Computed values

With r²SCAN+rVV10, we obtain for KCuZrTeS₂ in Cmcm, orthorhombic a main component V_zz of the EFG tensor at Te of 3.24 ×10²¹ V/m², an EFG asymmetry parameter η at the Te site of 0.44, a main component V_zz of the EFG tensor at S of 3.84 ×10²¹ V/m², an EFG asymmetry parameter η at the S site of 0.58, a size of the S NMR quadrupolar coupling C_Q of 6.44 MHz and a highest pure quadrupole resonance frequency of sulfur of 3.39 MHz.

With r²SCAN+U, we obtain for Na3Mn2SbO6 in C2/m a magnetization M of 0.0 μ_B/atom.

With r²SCAN+rVV10 with HSE06 band edges, we obtain for hexagonal GdInO₃(101̄0) on cubic AlSb(100) (remark: 4f levels left out) a valence band offset E_v(film) − E_v(substrate) of -3.11 eV and a conduction band offset E_c(film) − E_c(substrate) of -1.12 eV.

With r2SCAN, we obtain for RbNa2SbF6 in R3 a hull distance of 41 meV atom⁻¹, a cohesive energy of 3.86 eV atom⁻¹, a calculated density of 3.82 g/cm³ and a ΔE_f with SOC of -2.786 eV atom⁻¹.

With r2SCAN, we obtain for KNbO₂ in P6₃/mmc, hexagonal a calculated E_gap of 1.4 eV.

Calculations on Cu₄NiS₄ in I4̄2m, tetragonal with r2SCAN yield an atomic volume of 16 Å^3/atom.

With r²SCAN+U, we obtain for La₂Ti₃VO₁₀ in C222, orthorhombic (remark: has imaginary modes; without LO-TO splitting) a highest Γ-point phonon frequency of 709 1/cm.

Calculations on neutral Sn_Pd in PdSn₂ in Fm3̄m, cubic (24-atom cell) with PBEsol (remark: doubtful) yield an electronic DOS in a window of about ±0.4 eV centered on the Fermi energy of 0.479 states/eV per atom.

Calculations on ZnMn₂S₄ in Fd3̄m, cubic with r2SCAN (remark: metallic, and in good metals electrons carry most of the heat) yield a Pugh's ratio B/G of 4.82, a P-wave velocity V_P of 5.22 km s⁻¹, a shear wave velocity of 2.10 km s⁻¹, an average sound velocity of 2.38 km s⁻¹, a Θ_D of 268 K and a minimum lattice thermal conductivity κ_min of 0.75 W m⁻¹ K⁻¹.

Calculations on a Sb_Si-Nᵢ pair in diamond cubic Si with HSE06 yield an association energy ((Sb_Si-Nᵢ)•• formed from Sb_Si• + Nᵢ•, positive if bound) of 0.00 eV, an association energy ((Sb_Si-Nᵢ)• formed from Sb_Si• + Nᵢ×, positive if bound) of 0.32 eV and an association energy ((Sb_Si-Nᵢ)× formed from Sb_Si• + Nᵢ′, positive if bound) of 0.79 eV.

Calculations on F-43m InP(110) on P212121 BaSiO3(001) with r²SCAN+rVV10 yield a work per unit area to separate the interface into two free surfaces of 0.47 J m-2, a smallest cross-interface atomic separation of 2.19 Å and an interface dipole potential of 1.51 eV.

Calculations on Amm2 BaTiO3(100) on P-6m2 InSe(0001) with r²SCAN+rVV10 with HSE06 band edges yield a valence band offset E_v(film) − E_v(substrate) of -1.67 eV and a conduction band offset E_c(film) − E_c(substrate) of 0.75 eV.